First-principles data

formula & symmetry & case & theory & result \\
\hline
R-3c GaF3(10-14) on Pnma P2O5(100) & - & - & r²SCAN+rVV10 & work of separation W_sep 0.625 J m⁻²; d_min (film–substrate) 1.97 Å; dipole potential step across the interface 1.35 eV \\
In4Li3Y & R-3m & temperature: 300 & self-consistent phonons (a learned potential corrected by r²SCAN+rVV10, on DFT's structure as the potential relaxed it when warm) & lowest static mode wavenumber in the superlattice at room temperature from SCPH using an r2SCAN-corrected machine-learned force field -15 cm^-1; lowest static phonon frequency among unit-cell-doubling modes at room temperature from SCPH using an r²SCAN-corrected interatomic potential -15 cm^-1; static frequency of the lowest Γ-point optical phonon at room temperature from SCPH with an r2SCAN-corrected potential 59 cm^-1; anharmonicity measure σ including zero-point motion at room temperature from SCPH with an r2SCAN-corrected potential 0.30; SCPH volume V at room temperature with an interatomic potential corrected to the r2SCAN level 21.62 Å^3/atom; anharmonicity score at room temperature for classical nuclei from SCPH with an r²SCAN-corrected ML potential 0.29 \\
hexagonal MoSi2 & - & - & HSE06 + spin-orbit coupling & undoped thermopower at room temperature with ∇T along a -120 μV/K; undoped thermopower at 600 K with ∇T along a -60 μV/K; undoped thermopower at 900 K with ∇T along a -17 μV/K; thermopower S (undoped, c direction, 300 K) 101 μV/K; thermopower S (undoped, c direction, 600 K) 110 μV/K; thermopower S (undoped, c direction, 900 K) 151 μV/K \\
FMgMnP & P4/nmm & (103) surface plane & r²SCAN & surface energy 0.6 J m⁻² \\
Al3Ca3N5 & P-1 & at 600 K & r²SCAN & median phonon MFP for thermal transport 17 nm; κ-weighted median phonon speed 4.4 km/s; median heat-carrier lifetime 3.3 ps \\
C20H12ClO2PS & P-1 & - & r²SCAN+rVV10 shifted to the HSE06 gap & long-wavelength refractive index 1.95; electronic dielectric constant 3.82; n(589 nm) 2.05; long-wavelength birefringence 0.453; birefringence Δn at 589 nm 0.534; Abbe's number 13 \\
O8PbPtS2 & C2/m & - & r²SCAN & Pb 6s orbital occupancy per atom 2.0; VBM-referenced center of mass of the occupied Pb 6s partial DOS -6.50 eV; Pb 6p orbital occupancy per atom 0.7; VBM-referenced center of mass of the occupied Pb 6p partial DOS -5.55 eV; Pt 5d orbital occupancy per atom 8.4; VBM-referenced center of mass of the occupied Pt 5d partial DOS -1.35 eV \\
As2InZn & P2/m & - & HSE & theoretical band gap Eg 0.0 eV \\